Calculated properties

## Bi1 P31 Si8 Sn8 Zn16 (P1)
DFT (r2SCAN) results
shear modulus: 49 GPa
Young's modulus: 121 GPa

## Ag1 As2 In3 S2 (P-4m2)
r2SCAN+rVV10 results
shear modulus: 19.5 GPa
Young's modulus: 52.7 GPa
Poisson ratio: 0.36
density: 5.29 g/cm³
hydrostatic bulk modulus: 60.7 GPa
universal anisotropy index: 0.72

## Ge1 N6 Sr7 (Pbcn)
DFT (r2SCAN) results
shear modulus: 42.1 GPa
Young's modulus: 105 GPa
Poisson ratio: 0.24
density: 4.87 g/cm³
hydrostatic bulk modulus: 67.1 GPa
universal anisotropy index: 0.13

## Ca1 N4 Zr3 (P6_3/mmc)
DFT (r2SCAN) results
shear modulus: 142 GPa
Young's modulus: 349 GPa
Poisson ratio: 0.23
density: 6.08 g/cm³
hydrostatic bulk modulus: 211 GPa
universal anisotropy index: 0.04

## In1 Ir1 Zn1 (Imma)
DFT (r2SCAN) results
shear modulus: 61.1 GPa
Young's modulus: 159 GPa
Poisson ratio: 0.30
density: 10.7 g/cm³
hydrostatic bulk modulus: 132 GPa
universal anisotropy index: 1.3

## VAgAl2 (P4/mmm)
DFT (r2SCAN) results
shear modulus: 64.3 GPa
Young's modulus: 164 GPa
Poisson ratio: 0.27
density: 5.81 g/cm³
hydrostatic bulk modulus: 119 GPa
universal anisotropy index: 0.92

## Pt1 Sn1 V6 (Pm-3)
DFT (r2SCAN) results
shear modulus: 86.0 GPa
Young's modulus: 217 GPa
Poisson ratio: 0.26
density: 8.81 g/cm³
hydrostatic bulk modulus: 154 GPa
universal anisotropy index: 0.26

## Fe2 Hf3 Zn1 (P4/mmm)
DFT (r2SCAN) results
shear modulus: 64.3 GPa
Young's modulus: 166 GPa
Poisson ratio: 0.29
density: 12 g/cm³
hydrostatic bulk modulus: 134 GPa
universal anisotropy index: 0.03